Calculated properties

| Crystal | Space group | Case | Functional | Remark | Result |
|---|---|---|---|---|---|
| bismuth chromium oxide Bi2CrO6 | Aea2, no. 41 | - | r2SCAN | - | principal EFG component Vzz at the Bi site 22.8 ×10²¹ V/m²; EFG asymmetry (Bi) 0.64; magnitude of the Bi quadrupole coupling constant 232 MHz; highest-frequency Bi NQR line 37.4 MHz; principal EFG component Vzz at the Cr site -4.87 ×10²¹ V/m²; EFG asymmetry (Cr) 0.07 |
| LaCoAl6 | P4/mmm | - | PET-OMat-S (machine-learned potential) | - | wavenumber of the lowest-lying optical phonon at the Brillouin zone centre (negative if imaginary) 71.21 cm^-1 |
| YScSi | I4/mmm | (100) surface, 8.3 Å film | PBEsol | - | electron work function 3.23 eV |
| marcasite-type RuP2 | Pnnm | on the r2SCAN structure | QSGW | - | theoretical minimum vertical gap between the valence and conduction bands 1.59 eV |
| C19H13BrO3S | P-1, no. 2 | C monovacancy (VC), Wyckoff position 2i (0.1, 0.12, 0.43) | r²SCAN+rVV10 with HSE06 band edges | - | no. of unpaired electrons for defect charge 0 0.00; no. of unpaired electrons for defect charge -1 1 |
| thallium cerium silver telluride Tl2CeAg2Te4 | C2/m, no. 12 | - | r²SCAN+rVV10 | - | elastic modulus c44 14.9 GPa; elastic modulus c55 18.3 GPa; elastic modulus c66 21.7 GPa; elastic modulus c15 -0.7 GPa; elastic modulus c25 3.5 GPa; elastic modulus c35 -4.6 GPa |
| LaAsP4 | P21/m, no. 11 | - | HSE06 | - | theoretical E_gap 0.62 eV |
| MgMnSi2O6 | Pbca, no. 61 | - | r²SCAN+U | - | electron density-of-states effective mass 0.47 m_e; effective density of states in the conduction band at 300 K 8e+18 cm⁻³; E(next same-spin CB) − E(lowest CB) 0.31 eV; hole DOS effective mass 26 m_e; 300 K effective density of valence-band states NV 3.4e+21 cm⁻³; VB1–VB2 splitting in the spin channel of the VBM 0.00 eV |
| Zr3Pd2ZnAl3 intermetallic | P-62m, no. 189 | - | r2SCAN | - | interband imaginary permittivity ε″ at 3 eV 13; interband imaginary permittivity ε″ at 5 eV 9.6 |
| ScZnAl intermetallic | P-6m2, no. 187 | - | r2SCAN | - | bulk modulus B0 88 GPa |
| iron palladium phosphide Fe3PdP4 | Pm, no. 6 | - | r²SCAN with spin–orbit coupling | - | MAE density 0.079 MJ/m³; MAE 0.048 meV per magnetic atom; magnetization due to electron spin 0.06 T |
| Mg7Pd2Zn intermetallic | P3m1, no. 156 | - | r2SCAN | - | N_4d(EF) of Pd in states/(eV·Pd atom) 0.091; N_3d(EF) of Zn in states/(eV·Zn atom) 0.004 |
| copper gallium chromium selenide CuGaCr4Se8 | F-43m, no. 216 | - | r2SCAN | may be too low, without LO-TO splitting | phonon cutoff frequency 299 cm^-1 |
| calcium nickel phosphide CaNi2P2 | I4/mmm, no. 139 | - | r2SCAN | - | CIE L* 70; redness (a*) 4; CIELAB b* (+ yellow, − blue) -2; chroma C* 5 |
| GaO (gallium monoxide) | Pbca, no. 61 | temperature: 300 | Boltzmann equation in r²SCAN | - | average κL at 300 K (BTE, r2SCAN) 23.28 W m⁻¹ K⁻¹; smallest principal value of the lattice thermal conductivity tensor at 300 K calculated with the r²SCAN functional 20.1 W m⁻¹ K⁻¹; lattice thermal conductivity anisotropy ratio κ_max/κ_min at 300 K (BTE, r2SCAN) 1.26; mean relative phonon linewidth at 300 K (BTE, r2SCAN) 0.65 %; relative coherence contribution to the lattice thermal conductivity at 300 K (BTE, r2SCAN) 0.69 % |
| Nb6P2N | C2/m, no. 12 | - | r2SCAN | - | reflectance (λ = 450 nm) 55 %; reflectance (λ = 550 nm) 56 %; reflectance (λ = 633 nm) 57 %; reflectance (λ = 650 nm) 57 % |